amorphous Ga40O60, Sb(Ga) center
functional: DFT-HSE06
remark: this method failed its lab check; a learned potential made the glass; often metastable
CTL standard deviation across sites, (0/-1), relative to E_VBM: 0.27 eV

a-O-In-Ga-Zn (14.3 at.% In, 14.3 at.% Ga and 14.3 at.% Zn, balance O), Tl-on-Ga substitution (Tl(Ga))
functional: DFT-HSE06
remark: this method failed its lab check; a learned potential made the glass; often metastable
CTL standard deviation across sites, (0/-1), relative to E_VBM: 0.38 eV
CTL standard deviation across sites, (-1/-2), relative to E_VBM: 0.35 eV
CTL standard deviation across sites, (0/-2), relative to E_VBM: 0.28 eV

amorphous SnO2, P on O's site
functional: DFT-HSE06
remark: this method failed its lab check; a learned potential made the glass; often metastable
CTL standard deviation across sites, (+1/-1), relative to E_VBM: 0.15 eV

amorphous Al28.57Mg14.29O57.14, H(i) center
functional: DFT-HSE06
remark: this method failed its lab check; a learned potential made the glass
CTL standard deviation across sites, (+1/0), relative to E_VBM: 0.35 eV
CTL standard deviation across sites, (0/-1), relative to E_VBM: 0.75 eV
CTL standard deviation across sites, (+1/-1), relative to E_VBM: 0.41 eV

amorphous O66.67Zr33.33, Sr(Zr) center
functional: DFT-HSE06
remark: this method failed its lab check; a learned potential made the glass; the carrier often lies away from the defect
CTL standard deviation across sites, (-1/-2), relative to E_VBM: 0.16 eV

amorphous Hf16.67O66.67Si16.67, Mo(Hf) center
functional: DFT-HSE06
remark: this method failed its lab check; a learned potential made the glass
CTL standard deviation across sites, (+2/+1), relative to E_VBM: 0.40 eV
CTL standard deviation across sites, (+1/0), relative to E_VBM: 0.21 eV
CTL standard deviation across sites, (0/-1), relative to E_VBM: 0.22 eV